DFT results

WSb2O6 (space group P-1), self-trapped hole polaron by r2SCAN -> E_trap 0.35 eV, level energy relative to the VBM (E − E_VBM) 1.20 eV, lattice distortion energy 0.85 eV
tantalum germanide TaGe (space group Fm-3m) by PBEsol -> atomic volume 18 Å^3/atom
C13H14Cl2SiZr (space group P-1) by r²SCAN+rVV10 -> C24 0.2 GPa, C25 2.6 GPa, C26 -0.4 GPa, C34 1.0 GPa, C35 4.7 GPa, C36 -1.2 GPa
Cu3AgZn2 (space group C2/m) by r2SCAN -> real dielectric function ε_1(633 nm) -16, imaginary relative permittivity (2nk) at 633 nm 2.6
barium calcium silicide BaCaSi (space group P4/nmm) by HSE06 + spin-orbit coupling -> intrinsic S at 300 K -552 μV K⁻¹, intrinsic S at 600 K -282 μV K⁻¹, intrinsic S at 900 K -192 μV K⁻¹
CaLiBN2 (space group I-4m2) by PET-MAD-S 1.6 (machine-learned potential) -> minimum optical phonon frequency ω_min at the Γ point (imaginary modes negative) 91.79 cm⁻¹
barium nickel palladium oxide BaNiPdO4 (space group Imma), (101) surface plane, terminated by a half layer of Ni over Ba by r²SCAN+U -> sphere-integrated magnetisation of the outermost nickel atoms 1.48 μ_B
amorphous Hf78Si22 oxynitride with 50% N by r²SCAN+rVV10 (remark: a learned potential made the glass) -> ρ 8.55 g/cm3
SrTl2P2 (space group P63/mmc) by optPBE-vdW -> ΔH_f -0.4 eV atom⁻¹
HfS2 (space group R-3m), N on S's site by HSE06 (remark: further charges may be stable) -> transition level ε(−1/+1) measured from the VBM 0.04 eV, transition level ε(−1/+1) measured down from the CBM 1.74 eV
a-Al25Hf12.5O62.5, O self-interstitial, mean of the individual site values by HSE06 (remark: this method failed its lab check; a learned potential made the glass; the carrier often lies away from the defect) -> transition level ε(0/+1) measured from the VBM 1.00 eV, transition level ε(0/+1) measured down from the CBM 4.73 eV
tetragonal AlInP2 (100) [zincblende (110)]/α-Li3N (10-10) interface by r²SCAN+rVV10 with HSE06 band edges -> hole barrier from AlInP2 into Li3N -0.78 eV, electron barrier from Li3N into AlInP2 -0.60 eV
TaNi6Sn intermetallic (space group P4/mmm) by MACE-MPA-0 (machine-learned potential) -> Hill-averaged shear modulus G_H 92.57 GPa, VRH Young's modulus 238.9 GPa, elastic constant C11 295.6 GPa, elastic constant C12 144.0 GPa, elastic constant C13 143.6 GPa, elastic constant C33 261.3 GPa
NbSe2Cl2 (space group P-1) by HSE06 + spin-orbit coupling -> Seebeck coefficient S of the undoped material in its most conductive direction at 900 K -1070 μV K⁻¹, undoped Seebeck coefficient along the second-best conducting direction at 900 K 685 μV K⁻¹, Seebeck coefficient α without doping (third most conductive axis, T = 900 K) 507 μV K⁻¹
K2Fe(SO4)2·2H2O (space group P-1) by r²SCAN+U -> Néel temperature 2.8 K, MFA critical temperature T_c 11 K, Curie-Weiss temperature θ_CW -11 K, magnon bandwidth 1.5 meV, maximum spin wave speed c_max 1.2 km/s, slowest magnon speed 0.04 km/s
GaAlIn2Ba4O10 (space group Imm2) by HSE06 (remark: doubtful: it includes the strain energy of another functional's geometry) -> enthalpy of mixing ΔH_mix from the Ima2 end members Ba2InGaO5 and Ba2InAlO5 -0.405 meV/atom